Within r2SCAN+rVV10, monoclinic C₆H₁₈I₂N₂ (#14) is found to have a hole effective mass perpendicular to the bc plane of 1.1 m_e, a hole effective mass along the c axis of 9.0 m_e and an effective hole mass parallel to b of 31 m_e.